Q: What does B1WC give for Na2MnSnSe4 (P-4)?
A: The computed width of the largest electronic gap close to EF is 2.319 eV, the computed HOMO-LUMO energy gap ΔEHL is 2.319 eV and the largest local magnetic moment (spin contribution) is 4.382 μ_B.

Task: estimate the DFT (r2SCAN) result for Sr2GaRuO6 (I4/m).
Answer: total magnetic moment per atom 0.00 μB per atom

Task: estimate the DFT (r2SCAN) result for PtAl4Si (P4/mmm) (remark: metallic, and in good metals electrons carry most of the heat).
Answer: κe (Wiedemann–Franz, 300 K) 38 W m-1 K-1, ratio of bulk to shear moduli (K/G) 2.25, vl 5.83 km s⁻¹, vt 3.08 km s⁻¹, mean acoustic wave velocity 3.44 km s⁻¹, Debye temp. 396 K and minimum lattice thermal conductivity κ_min 0.99 W m-1 K-1

Q: What does DFT (r2SCAN) give for Ti2PtGa (P4/mmm)?
A: The Ti 3d PDOS at EF (states/eV/Ti atom) is 1.05, the Pt 5d PDOS at EF (states/eV/Pt atom) is 0.33, the Ga 4s PDOS at EF (states/eV/Ga atom) is 0.027 and the Ga 4p PDOS at EF (states/eV/Ga atom) is 0.20.

Q: What does r²SCAN+rVV10 give for P-4m2 AlInP2(001) [zincblende (100)] on I-42d ZnSiAs2(100), fit 4?
A: The min. cross-interface atomic distance is 2.32 Å and the interface dipole potential step is 0.38 eV.

Task: estimate the r²SCAN+SOC result for Si7C3Ge4 (P1).
Answer: density of electronic states g(E) within roughly 0.4 eV on either side of the Fermi level 0.070 states/eV per atom

Task: estimate the r²SCAN+rVV10 result for Fd-3m C(110) covered by P3_121 AlPO4(10-10), coincidence cell 2.
Answer: smallest cross-interface atomic separation 1.46 Å

Q: What does G0W0+BSE give for KPtO6I (P312)?
A: The E_opt (first bright exciton) is 3.353 eV.

Task: estimate the r²SCAN+rVV10 result for the (20-21) surface of In3Sn10Bi3 (P-62m) (remark: perhaps lowered by a distortion).
Answer: surface energy σ 0.38 J m⁻²

Q: What does DFT (r2SCAN) give for Zn2Ga2Sn (I4/mmm)?
A: The shortest Zn–Zn distance is 2.44 Å, the first-neighbor distance r(Zn–Ga) is 2.63 Å and the first-neighbor distance r(Zn–Sn) is 3.09 Å.

Task: estimate the DFT (r2SCAN) result for SrAl2O4 (Pnma).
Answer: lowest zone-center optical phonon frequency (negative if imaginary) 102.0 cm⁻¹, ε∞ (isotropic average) 3.407 and static refractive index n(0) averaged over directions 1.846
Experiment gives SrAl2O4 (P21) a refractive index of 1.663 (at 589 nm, greatest principal value).

Task: estimate the r²SCAN+rVV10 result for BaBi5 (Immm).
Answer: ε″ (interband, 0.5 eV) 99, ε″ (interband, 0.75 eV) 60, ε″ (interband, 1 eV) 45, ε″ (interband, 1.25 eV) 35, ε″ (interband, 1.5 eV) 24 and ε″ (interband, 2 eV) 19

Task: estimate the RS-DDH result for Ca2OPo (P4/nmm).
Answer: computed minimum vertical band gap 2.712 eV

Task: estimate the r²SCAN+rVV10 result for Cmcm ZrSi2(001) covered by P6/mmm TaB2(10-11).
Answer: ideal work of separation 2.50 J m⁻², smallest cross-interface atomic separation 2.01 Å and contact potential difference 0.0946 eV

Task: estimate the DFT (r2SCAN) result for Ca3Ga2 (C2/c).
Answer: Drude plasma energy ħΩ_p 2.69 eV, root-mean-square Fermi velocity 3.58 ×10⁵ m/s, electrical resistivity times electron MFP 26.6 ×10⁻¹⁶ Ω m², minimum plasma energy ħω_p 2.48 eV, ωp,max 2.94 eV and ρ × λ (best axis) 24.4 ×10⁻¹⁶ Ω m²

Q: What does PET-OMAD-S (machine-learned potential) give for Ta2Cr3C2N3 (P3m1)?
A: The V/N is 9.2 Å^3/atom.

Q: What does r²SCAN+rVV10, against HSE06's band edges give for Cl(i) in stannite Cu2CdGeTe4?
A: The donor transition level below the conduction band minimum is 0.21 eV, the EA − EV is 0.64 eV and the distance of the deepest charge transition level from the closer band edge is 0.21 eV.

Task: estimate the SevenNet-0 (machine-learned potential) result for Mg4Cd2Te5Se (P1).
Answer: incompressibility 36 GPa

Task: estimate the DFT (r2SCAN) result for LaMgCu2 (R-3m).
Answer: volume-normalised absorption cross-section of a small spherical particle in water over 400–700 nm 25 μm²/μm³ and volume-normalised absorption cross-section of a small spherical particle in water over 700–1350 nm 5.4 μm²/μm³

Q: What does DFT (r2SCAN) give for Rh6GaAl5 (Cmmm)?
A: The average interband dielectric loss factor ε″ over the 800–2500 nm band is 19.

Q: What does r²SCAN+rVV10 give for FrAmTe2 (R-3m)?
A: The wavelength of the reflectance dip is 500 nm and the reflectance at the dip minimum is 16 %.

Q: What does DFT (r2SCAN) give for YInGe (Cmcm)?
A: The electric field gradient (EFG) Vzz at germanium nuclei is 7.59 ×10²¹ V/m², the Ge quadrupolar asymmetry parameter ηQ is 0.21, the modulus of the germanium nuclear quadrupole coupling e²Qq/h is 36.0 MHz and the highest NQR transition frequency for Ge is 5.98 MHz.

Q: What does DFT (r2SCAN) give for ThCoC2 (Amm2)?
A: The incompressibility is 196 GPa.

Task: estimate the DFT (r2SCAN) result for Ca5Ag2Zn (I4/mcm).
Answer: optical dielectric constant (real part, 633 nm) -12 and imaginary dielectric function ε2(633 nm) 7.6